crystal & space group & system & experiment & functional & computed bandgap energy [eV] \\
\hline
GaNaSbH & P3m1, trigonal & - & - & HSE06 & 1.43 \\
C2H12FeN10O6 & P-1 & - & - & HSE06 & 0.00 \\
Cu₂TeBr₆ & R-3, rhombohedral & +2.4% uniaxial strain along [1-100] & - & rVV10 & 0.99 \\
Sr2Co(CO3)F5 & P21/c & - & - & HSE06 & 4.62 \\
BeLiCsH₄ & P2₁/m, monoclinic & - & - & HSE06 & 5.24 \\
BiBa₃N & P6₃/mmc, hexagonal & - & - & HSE06 & 1.41 \\
LaBrClI & Pm & 3 + 3 superlattice & - & DSH & 4.81 \\
SnInHf₄ & Cmmm, orthorhombic & - & - & HSE06 & 0.00 \\
chromium mononitride & I4₁md, tetragonal & - & - & HSE06 & 0.00 \\
CuPdMgSi & F-43m, cubic & - & - & GAM & 0.00 \\
AlFeSr₂O₅ & Cmc2₁, orthorhombic & - & - & HSE06 & 3.65 \\
weissbergite (TlSbS2) & P-1 & on the r2SCAN+rVV10 structure & band gap 1.56 eV (300 K, indirect, reflectivity) & r²SCAN0 & 2.68 \\